Calculated properties

Formula; Space group; Method; Remark; Result
Al3 Ni1 Ru2; Cmmm; r2SCAN; -; "conventional cell volume (Z = 2) 153.4 Å³; volume per atom 12.78 Å³"
SrMg4AgZn2; R-3m; r2SCAN; -; conventional cell volume (hexagonal axes, Z = 3) 551.3 Å³
Tl2MgF4; I4/mmm; HSE06; -; conventional cell volume (14 atoms) 240.5 Å³
Al4 Ga2 O9; P-3c1; r2SCAN; -; conventional cell volume (Z = 2) 266.1 Å³
Br1 Sb1 Sr1; C2/m; r2SCAN+rVV10; -; "conventional cell volume (12 atoms) 361.3 Å³; volume per atom 30.11 Å³"
Nb2 O9 Te2; Fdd2; PBEsol; -; "conventional cell volume 1450 Å³; number of formula units Z 8"
Si2 Ta1 Ti3 Zn2; Fmm2; MACE-MPA-0 (machine-learned potential); -; "conventional cell volume 479.1 Å³; number of formula units Z 4; volume per atom 14.97 Å³"
Cd1 Mg2 S4 Zn1; P4mm; RPBE+D3+U; -; "conventional cell volume 144.5 Å³; number of formula units Z 1; volume per atom 18.06 Å³"
Ba1 Ge4 Ru1; I4/mcm; r2SCAN; -; conventional cell volume (24 atoms) 553.9 Å³
Li4 O3 Zr4; R-3m; r2SCAN; -; "conventional cell volume (hexagonal axes) 429.0 Å³; number of atoms in the cell 33"
Nb2 Re1 W1 Zr2; C2/m; SevenNet-l3i5 (machine-learned potential); -; conventional cell volume (12 atoms) 231.8 Å³
Co2 La2 Mg1; P4/mbm; r2SCAN; -; conventional cell volume (10 atoms) 223.0 Å³
Be1 Mg2 Se2 Te1; P3m1; SCAN0; -; "conventional cell volume 148.1 Å³; number of atoms in the cell 6"
Ge3 Nb3 Os2 Ru1; Ima2; r2SCAN; -; conventional cell volume (36 atoms) 558.0 Å³
Ga2 Mg1 O6 Si1; P-6m2; PBE; -; "conventional cell volume 104.5 Å³; number of formula units Z 1"
BaSr3Pd; Pc; r2SCAN+rVV10; -; "conventional cell volume 474.5 Å³; number of formula units Z 2; volume per atom 47.45 Å³"
Ga1 Sn3 Sr1; I4mm; SOGGA11; -; "conventional cell volume 302.2 Å³; number of atoms in the cell 10"
CsRb2Au3As2; R-3m; r2SCAN+rVV10; -; conventional cell volume (hexagonal axes, Z = 3) 716.4 Å³
C1 Ge4 Si3 Sn2; Imm2; PET-OMAD-S (machine-learned potential); -; "conventional cell volume 423.2 Å³; number of formula units Z 2"
Cu3 Sn1 Sr2; R-3m; vdW-DF2; -; "conventional cell volume (hexagonal axes, 18 atoms) 437.6 Å³; volume per atom 24.31 Å³"
NiAgIn4; P4/mmm; r2SCAN; -; "conventional cell volume 129.5 Å³; number of atoms in the cell 6"
Ca1 O6 W1 Zn2; R3; PBEsol; -; "conventional cell volume (hexagonal axes) 354.1 Å³; number of atoms in the cell 30; volume per atom 11.80 Å³"
Hg4 S3 Se1; Pmm2; HSE06; -; "conventional cell volume 214.2 Å³; number of atoms in the cell 8"
Au; Im-3m; EAM (force field); -; conventional cell volume (2 atoms) 33.44 Å³
Ta2 Ti1 W1; P4/mmm; HSE06; -; conventional cell volume (Z = 1) 69.01 Å³
O3-type NaCrO2; -; SevenNet-l3i5 (machine-learned potential); not the ground state; "conventional cell volume (hexagonal axes) 129.0 Å³; number of atoms in the cell 12"
As2 Co1 Mo1; P63/mmc; r2SCAN; -; "conventional cell volume (8 atoms) 118.5 Å³; volume per atom 14.82 Å³"
CsCl-type PdIn; -; PET-MAD-S 1.6 (machine-learned potential); -; "conventional cell volume 35.11 Å³; number of atoms in the cell 2; volume per atom 17.55 Å³"
Sb5AlN3As3; P3m1; PBEsol; -; "conventional cell volume 236.2 Å³; number of atoms in the cell 12"
Ca1 Cu1 Ga2 Pd1; I-4m2; PET-MAD-S 1.6 (machine-learned potential); -; conventional cell volume (Z = 2) 182.3 Å³
Be1 Cu3 S4; P-43m; r2SCAN; -; "conventional cell volume (Z = 1) 131.9 Å³; volume per atom 16.49 Å³"
Cs2 F6 Si1; Fm-3m; HSE06; -; "conventional cell volume 726.9 Å³; number of formula units Z 4"